- monoclinic Ga$_2$AlTe$_3$ in C2/m, light: 638, lifetime: 1, gap: HSE06, bands: semilocal, shift: -0.16: AMSET (on r²SCAN's bands) (remark: with an input set by hand) mobility of electrons in the cell 168.3 cm²/(V s), mobility of holes in the cell 33.7 cm²/(V s)